## C14H8Cu2N6O (C2/c)
r²SCAN+rVV10 results
calculated VBM–CBM gap: 0.80 eV